Computed values

Crystal & Symmetry & System & Method & Remark & Result \\
\hline
Tl$_2$Zn$_3$RhF$_{12}$ & C2/m & - & HSE06 & - & largest sphere-integrated Rh moment magnitude 0.62 μB \\
WFeB & Pnma & - & r2SCAN & - & density ρ 13.25 g/cm³; decomposition energy ΔE$_d$ (compound minus competing phases) 14 meV/atom; atomisation energy per atom 6.58 eV atom⁻¹; electronic DOS g(E$_F$) 0.57 per eV per atom \\
TmCo₃B₂ & P6/mmm, hexagonal & - & r2SCAN & - & spectral extent of optical hyperbolicity 0.00 eV; interband ε$_2$ averaged over 800–2500 nm 34 \\
Ba3SiO5 & P-43m & electrons & r²SCAN + spin-orbit coupling & - & maximum PF/τ at room temperature 2.7 ×10¹⁰ W/(m K² s); maximum PF/τ at 600 K 6.7 ×10¹⁰ W/(m K² s); maximum PF/τ at 900 K 13 ×10¹⁰ W/(m K² s) \\
tetragonal PdB$_2$O$_4$ & I$\bar{4}$2d, No. 122 & Er at the Pd position, Wyckoff position 4a (0, 0, 0) & r²SCAN with HSE06 band edges & further charges may be stable & emission linewidth at room temperature for hole capture by the 0 charge state 0.56 eV \\
C$_7$H$_{14}$O$_6$ & C2 & - & r²SCAN+rVV10 & - & stiffness matrix element C$_{46}$ 0.4 GPa \\
Ba$_2$LaZn$_2$TaO$_8$ & P4/mmm & - & r2SCAN & - & electron effective mass 0.47 m₀ \\
HfNi$_5$ & Cmmm & +3% biaxial strain in the (100) plane, other dimensions held & PET-OMAD-S (machine-learned potential) & - & strain energy E$_s$ 25.61 meV/atom; ⟨σ$_∥$⟩ (tension positive) 10.80 GPa \\
Ba3As2O8 & R-3m & - & PBEsol & - & lowest optical phonon frequency at Γ (imaginary shown as negative) 38.86 cm-1 \\
TiSnSe$_2$Te$_2$ & P2/m & Sn$_{i}^{0}$, 24-atom cell, from the pure elements & rVV10 & doubtful: this method may have relaxed the cell to another structure than the given one & formation energy 0.3 eV \\
SnSO$_3$ & P2$_1$/m & - & LDA & - & lowest optical phonon frequency at Γ (imaginary shown as negative) 64.61 cm-1 \\
PbCdUO$_6$ & Cmmm & - & r2SCAN & - & heat of formation -2.1 eV atom⁻¹ \\